First-principles data

| formula | space group | method | volume [Å³/atom] |
|---|---|---|---|
| Mo1 Ti2 | #63 | r2SCAN | 16 |